r2SCAN gives ZnSc5Se4 (I4/m) a cell volume V (20 atoms) of 408.4 Å³.

LDA gives tungsten carbide (W₂C) (No. 162) a cell volume V of 110.0 Å³, a number of atoms in the cell of 9 and a volume per atom of 12.22 Å³.

r²SCAN+U gives calcium nickel oxide (Ca₃Ni₂O₆) (No. 139) a volume of the unit cell (Z = 2) of 258.5 Å³.

PET-OMAD-S (machine-learned potential) gives Ti₂PdSiGe (No. 26) a volume of the conventional unit cell of 149.5 Å³, a number of atoms in the cell of 10 and a volume per atom of 14.95 Å³.